We ran DFT (r2SCAN) on Sc3Ni2Al7 in No. 166 and found that its nickel electric field gradient (V_zz) is 1.10 ×10²¹ V/m², its η_Q(Ni) is 0.00, its Ni quadrupolar coupling magnitude is 4.30 MHz and its highest Ni NQR frequency is 2.15 MHz.
We ran r²SCAN+rVV10 on ordered Cs0.5K0.5CaBi in No. 99 and found that its cesium electric field gradient (V_zz) is 0.36 ×10²¹ V/m², its η_Q(Cs) is 0.00, its Cs quadrupolar coupling magnitude is 0.030 MHz, its highest Cs NQR frequency is 0.006 MHz, its potassium electric field gradient (V_zz) is -0.18 ×10²¹ V/m² and its η_Q(K) is 0.00.
When Hg4Te3Se in Pmn21 is calculated with r²SCAN+rVV10, the selenium electric field gradient (V_zz) is 1.12 ×10²¹ V/m² and the η_Q(Se) is 0.88.
We ran DFT (r2SCAN) on TlCrO4F in No. 12 and found that its thallium electric field gradient (V_zz) is 8.06 ×10²¹ V/m², its η_Q(Tl) is 0.17, its chromium electric field gradient (V_zz) is -0.92 ×10²¹ V/m², its η_Q(Cr) is 0.42, its Cr quadrupolar coupling magnitude is 3.34 MHz and its highest Cr NQR frequency is 1.72 MHz.
We ran DFT (r2SCAN) on Sr2TmRuO6 in P21/c and found that its strontium electric field gradient (V_zz) is -4.13 ×10²¹ V/m², its η_Q(Sr) is 0.55, its Sr quadrupolar coupling magnitude is 30.5 MHz, its highest Sr NQR frequency is 4.95 MHz, its ruthenium electric field gradient (V_zz) is 0.40 ×10²¹ V/m² and its η_Q(Ru) is 0.98.
When La2PdGe3 in No. 25 is calculated with DFT (r2SCAN), the palladium electric field gradient (V_zz) is 15.5 ×10²¹ V/m², the η_Q(Pd) is 0.33, the Pd quadrupolar coupling magnitude is 248 MHz and the highest Pd NQR frequency is 72.8 MHz.
We ran r²SCAN+rVV10 on SnI3Cl in No. 4 and found that its tin electric field gradient (V_zz) is 2.78 ×10²¹ V/m², its η_Q(Sn) is 0.72, its chlorine electric field gradient (V_zz) is 22.3 ×10²¹ V/m², its η_Q(Cl) is 0.05, its Cl quadrupolar coupling magnitude is 44.1 MHz and its highest Cl NQR frequency is 22.0 MHz.
We ran DFT (r2SCAN) on LaCrO4F in No. 12 and found that its lanthanum electric field gradient (V_zz) is -6.67 ×10²¹ V/m², its η_Q(La) is 0.48, its La quadrupolar coupling magnitude is 33.2 MHz, its highest La NQR frequency is 6.95 MHz, its chromium electric field gradient (V_zz) is 3.15 ×10²¹ V/m² and its η_Q(Cr) is 0.42.
When FePd2 in No. 71 is calculated with DFT (r2SCAN), the iron electric field gradient (V_zz) is -1.14 ×10²¹ V/m², the η_Q(Fe) is 0.17, the palladium electric field gradient (V_zz) is 3.81 ×10²¹ V/m², the η_Q(Pd) is 0.57, the Pd quadrupolar coupling magnitude is 60.8 MHz and the highest Pd NQR frequency is 17.3 MHz.
When TlPuO(AsO4) in C2/c is calculated with r²SCAN+U, the thallium electric field gradient (V_zz) is -11.8 ×10²¹ V/m², the η_Q(Tl) is 0.79, the arsenic electric field gradient (V_zz) is 1.63 ×10²¹ V/m², the η_Q(As) is 0.21, the As quadrupolar coupling magnitude is 12.3 MHz and the highest As NQR frequency is 6.18 MHz.
We ran DFT (r2SCAN) on Ca2LaNi in No. 63 and found that its calcium electric field gradient (V_zz) is -0.90 ×10²¹ V/m², its η_Q(Ca) is 0.19, its Ca quadrupolar coupling magnitude is 0.891 MHz, its highest Ca NQR frequency is 0.190 MHz, its lanthanum electric field gradient (V_zz) is 3.93 ×10²¹ V/m² and its η_Q(La) is 0.96.
We ran DFT (r2SCAN) on CuAgZn in No. 44 and found that its zinc electric field gradient (V_zz) is 0.57 ×10²¹ V/m², its η_Q(Zn) is 0.07, its Zn quadrupolar coupling magnitude is 1.68 MHz and its highest Zn NQR frequency is 0.502 MHz.